| compound | symmetry | system | theory | remark | result |
|---|---|---|---|---|---|
| Cu3NaTe2 | R-3m | - | r2SCAN+SOC | The undoped crystal's own electrons and holes change the coefficient by 10 μV/K or more up to 10¹⁸ per cm³ at 600 K and up to 10¹⁹ at 900 K, and the second set's often at heavier doping and lower temperature too. Those values, of which some even have their sign reversed, hang on the gap, and on giving electrons and holes the same relaxation time. r2SCAN usually makes a gap too narrow. HSE06 gives these bands a gap of 0.79 eV | undoped Seebeck coefficient (a, 300 K) -203 μV/K; undoped Seebeck coefficient (a, 600 K) -151 μV/K; undoped Seebeck coefficient (a, 900 K) -123 μV/K; undoped Seebeck coefficient (c, 300 K) -742 μV/K; undoped Seebeck coefficient (c, 600 K) -437 μV/K; undoped Seebeck coefficient (c, 900 K) -376 μV/K |
| CrMn2Ge | F-43m | - | r2SCAN+SOC | - | orbital moments (spins along a, Cr) -0.017 μB |
| CoTlRbO3 | P-1 | - | r2SCAN+U shifted to the HSE06 gap | - | refractive index at long wavelengths 2.03; electronic permittivity 4.11; refractive index at 589 nm 2.15; birefringence at long wavelengths 0.243; birefringence at 589 nm 0.353; onset of direct absorption at 1 per μm 1.72 eV |
| Zn4Al2Te5 | I41/amd | - | r2SCAN+rVV10 | - | density 5.05 g/cm³; energy above competing phases 78 meV/atom; cohesive energy 2.83 eV/atom |
| Sc2(SeO3)3 | P63/m | Zr on Sc's site, in the growth that favours it most | r2SCAN with HSE06 band edges | - | formation energy with Fermi level at valence band top (charge +1) -2.12 eV; formation energy with Fermi level at valence band top (charge 0) 1.98 eV; formation energy with Fermi level at valence band top (charge -1) 5.80 eV |
| La4CoSn8 | Pmm2 | - | r2SCAN | - | field gradient Vzz (Co) 2.40 ×10²¹ V/m²; field gradient's asymmetry (Co) 0.36; quadrupole coupling size (Co) 24.3 MHz; highest NQR line (Co) 5.14 MHz |
| BeCdSe2 | Pna2_1 | (120)-oriented surface | r2SCAN | - | surface energy 0.4 J/m2 |
| Ga8SbAs7 | F-43m | C substituting for As (C_As), on the 24g position, fractional coordinates 0.0, 0.25, 0.25 | HSE06 | - | transition level above valence band (0/-1) 0.03 eV; transition level below conduction band (0/-1) 0.89 eV |
| Al2CaO4 | P2_1/m | Mg substituting for Al (Mg_Al), 2e site, x = 0.35, y = 0.25, z = 0.87, in the growth limit that most favours the defect | r2SCAN with HSE06 band edges | further charges may be stable | formation energy with Fermi level at valence band top (charge 0) 1.48 eV; formation energy with Fermi level at valence band top (charge -1) 2.98 eV |
| Y3CaSr4Te8 | R-3m | - | r2SCAN+rVV10 | - | unscreened plasma energy of free electrons 3.37 eV; least unscreened plasma energy over polarisations 3.07 eV; lowest plasmon 1.44 eV; width of clear window above plasmon 1.44 eV; sunlight absorbed by an opaque piece 69 %; daylight through a 10 nm film 86 % |
| V4MoNb | I-4m2 | - | MS-PBEl | - | volume 15 Å³/atom |
| Y4HfAu5 | P4/mmm | - | HSE06 | doubtful | density of states within about 0.2 eV of the Fermi level 0.496 states/eV per atom |
| tetragonal Mn2Au(110) deposited on α-GaGeTe(0001) | - | - | r2SCAN+rVV10 | this method failed a lab check: work of separation | work of separation 0.627 J/m² |
| Au2Ge3 | P63/mmc | - | r2SCAN | - | mean Bader charge (Au) -0.65 e; mean Bader charge (Ge) 0.43 e |
| Ba2Cu2P2Te2O13 | C2/c | - | r2SCAN | - | highest phonon frequency 1112 cm-1; mean phonon frequency 390 cm-1; Debye temperature of the mean phonon frequency 749 K; widest phonon gap 172 cm-1; zero point energy 72.6 meV/atom; isochoric specific heat at 298 K 0.414 J/(g K) |
| Ru2LaSb2 | I4/mmm | - | HSEsol | - | lowest optical phonon at the zone centre (negative if imaginary) 94.73 cm⁻¹ |